DFT results

1. LaAuIn (P-62m): r2SCAN meta-GGA one-dimensional r.m.s. amplitude of vibration of lanthanum atoms at 0 K 0.037 Å, one-dimensional r.m.s. amplitude of vibration of gold atoms at 0 K 0.036 Å, one-dimensional r.m.s. amplitude of vibration of indium atoms at 0 K 0.040 Å
2. TiIrZnAl (#216): r2SCAN meta-GGA bulk modulus divided by modulus of rigidity 3.37, longitudinal sound velocity 5.17 km s⁻¹, v$_t$ 2.38 km s⁻¹, mean sound velocity v$_m$ 2.68 km s⁻¹, T$_D$ 329 K, κ$_L$,min 0.94 W m⁻¹ K⁻¹
3. zinc indium sulfide (#121): r2SCAN meta-GGA modulus of rigidity (G) 21.2 GPa, elastic modulus (E) 54.0 GPa, Poisson ratio 0.27, mass density 4.13 g/cc, bulk modulus of elasticity 39.3 GPa, A^U 1.3; vs measured: ZnIn2S4 (layered hexagonal): density = 4.38 g/cm³
4. Ni$_3$Sn$_4$ on Cd$_2$SeTe(001): r2SCAN meta-GGA interface energy 0.76 J m-2
5. Ta$_{16}$CdC$_8$As$_7$ (#187): r2SCAN meta-GGA cell volume per atom 14 Å3/atom
6. Pb$_2$SbF (#166): r²SCAN+rVV10 bulk elastic modulus 51 GPa
7. C14H10N4O6 (P21/c): r²SCAN+rVV10 m$_e$* (18° from c*) 1.1 mₑ, electron effective mass at 18° from the a axis 4.0 mₑ
8. La$_3$Ni$_6$Sb$_5$ (#59): r2SCAN meta-GGA nearest-neighbour spacing d(Ni–Ni) 2.50 Å, nearest-neighbour bond length d(Ni–Sb) 2.52 Å, nearest-neighbour bond length d(La–Ni) 3.24 Å
9. Sm$_3$CoSn (#221), in the unit cell of La$_3$CoSn: optB86b-vdW+U magnetic moment per atom 3.3 μ_B/atom
10. Ta4C3N (Pm-3m): r2SCAN meta-GGA cell volume per atom 11 Å3/atom
11. Cs$_3$Ba$_2$NpO$_6$ (#12): r²SCAN shifted to the HSE06 gap calculated onset energy in excess of the band gap E$_g$ 0.04 eV, direct optical absorption onset E$_{onset}$ at 10 μm⁻¹ 5.14 eV, α at 589 nm (direct transitions only) 0.00 per μm, ideal solar cell efficiency for a 0.5 μm thick absorber with direct absorption only 5.7 %
12. RbWSbO6 (P4122): r2SCAN meta-GGA magnetic moment per atom 0.0 μ_B/atom
13. calcium nitride (#164), ε$_{biax}$ = -2.4% in the (10$\bar{1}$0) plane: r2SCAN meta-GGA wavenumber of the lowest-lying optical phonon at the Brillouin zone centre (negative if imaginary) 120.6 cm-1
14. GeO$_2$-PbO glass (50 mol% PbO, balance GeO$_2$): r²SCAN+rVV10 (remark: a learned potential made the glass) Cahill-Pohl lower limit to the thermal conductivity at 300 K 0.50 W m⁻¹ K⁻¹, high-T Cahill-Watson-Pohl minimum thermal conductivity 0.52 W m⁻¹ K⁻¹, speed of sound (longitudinal) 2.90 km s⁻¹, transverse sound velocity 1.56 km s⁻¹
15. Y2ZrPd3Al3 (Amm2): r2SCAN meta-GGA mass density 6.45 g/cc, signed distance to the hull of all other phases (positive above) 26 meV per atom, E$_{coh}$ 4.96 eV/atom, N(E$_F$) 0.63 per eV per atom
16. Sc4SiTe2Se (P2/m): r2SCAN meta-GGA bare Drude plasma energy 3.36 eV, minimum unscreened plasma energy over polarizations 2.50 eV, lowest plasmon energy 16.82 eV, fraction of incident sunlight absorbed by an opaque specimen 60 %, visible transmittance T$_{vis}$ at a film thickness of 10 nm 42 %, hyperbolic bandwidth 0.20 eV
17. YRh2In (P4/mmm): r2SCAN meta-GGA ħω_p 2.73 eV, Fermi velocity v$_F$ (rms) 5.86 ×10⁵ m/s, ρ$_0$ × λ 40.9 ×10⁻¹⁶ Ω m², minimum unscreened plasma frequency 2.50 eV, Drude plasma energy (maximum over directions) 3.13 eV, ρλ along the most favorable axis 29.0 ×10⁻¹⁶ Ω m²
18. Y$_3$SbO$_7$ (#63): HSE06 hybrid DFT magnetic moment per atom 0.0 μ_B/atom
19. Li$_3$Ag$_3$CuF$_8$ (#12): r2SCAN meta-GGA electron effective mass at 3° from the a axis 12 mₑ, effective mass of electrons along the crystallographic b axis 26 mₑ, m$_e$* (3° from c*) 40 mₑ
20. K$_2$SrCdSb$_2$ (#26), conduction electrons: r²SCAN + SOC (remark: The undoped crystal's own electrons and holes change the coefficient by 10 μV/K or more up to 10¹⁸ per cm³ at 900 K, and the second set's often at heavier doping and lower temperature too. Those values hang on the gap, and on giving electrons and holes the same relaxation time. r2SCAN usually makes a gap too narrow. HSE06 gives these bands a gap of 0.73 eV) maximum power factor divided by relaxation time at 300 K 1.9 ×10¹⁰ W/(m K² s), maximum power factor divided by relaxation time at 600 K 7.7 ×10¹⁰ W/(m K² s), maximum power factor divided by relaxation time at 900 K 17 ×10¹⁰ W/(m K² s)
21. Cu$_2$PdTe$_2$Se (#12): r2SCAN meta-GGA 400–700 nm absorption cross section per volume of a sphere in water in the small-particle limit 33 μm²/μm³, 700–1350 nm absorption cross section per volume of a sphere in water in the small-particle limit 5.8 μm²/μm³
22. MgSb$_4$Se$_7$ (#12): r²SCAN + SOC (remark: The undoped crystal's own electrons and holes change the coefficient by 10 μV/K or more up to 10¹⁸ per cm³ at 600 K and up to 10¹⁹ at 900 K, and the second set's often at heavier doping and lower temperature too. Those values, of which some even have their sign reversed, hang on the gap, and on giving electrons and holes the same relaxation time. r2SCAN usually makes a gap too narrow. HSE06 gives these bands a gap of 0.57 eV) S (undoped, 300 K) -302 μV/K, S (undoped, 600 K) -187 μV/K, S (undoped, 900 K) -137 μV/K
23. NaEuTlSn (#216): HSE06 hybrid DFT calculated minimum direct energy gap 0.33 eV
24. LiLa$_2$RuO$_6$ (#14), element: Ru: r²SCAN+rVV10, calibrated ⁹⁹Ru isomer shift 0.10 mm/s
25. Ca$_2$PdAg$_6$ (#12): r2SCAN meta-GGA real permittivity ε′ at 633 nm -13, dielectric loss factor ε″ at 633 nm wavelength 7.3
26. SrLa$_2$H$_8$ (#71): r2SCAN meta-GGA average atomic basin volume of strontium from Bader analysis 18.0 Å³, average atomic basin volume of lanthanum from Bader analysis 20.3 Å³, average atomic basin volume of hydrogen from Bader analysis 9.5 Å³
27. R-3m PtCoO2(0001) on C2/c BiVO4(110): r²SCAN+rVV10 with HSE06 band edges (remark: this method failed a lab check: a barrier's change between two metals on one substrate) Schottky barrier Φ$_p$ 2.35 eV
28. PdAgAu (#12): r2SCAN meta-GGA average net Bader charge per Pd atom -0.02 e, average net Bader charge per Ag atom 0.18 e, average net Bader charge per Au atom -0.16 e
29. YMnF$_6$ (#15): r²SCAN+U (remark: the magnetic order is undecided) maximum on-site magnetic moment 3.29 μB, saturation magnetization 0.00 T, ferromagnetic stabilization energy relative to the lowest competing magnetic order -0.3 meV per magnetic atom
30. MnSnGe$_2$Br$_8$ (#2): r²SCAN+U+rVV10 largest local spin moment inside an integration sphere 4.53 μB
31. Tl$_2$TiTe$_3$O$_{12}$ (#5): HSE06 hybrid DFT calculated minimum direct energy gap 3.77 eV, calculated band-gap energy (incl. SOC) 3.37 eV, calculated direct band gap with SOC 3.77 eV
32. KCu$_2$IBrCl (#11): r²SCAN+rVV10 average atomic basin volume of potassium from Bader analysis 21.5 Å³, average atomic basin volume of copper from Bader analysis 13.3 Å³, average atomic basin volume of iodine from Bader analysis 42.4 Å³, average atomic basin volume of bromine from Bader analysis 35.0 Å³, average atomic basin volume of chlorine from Bader analysis 28.8 Å³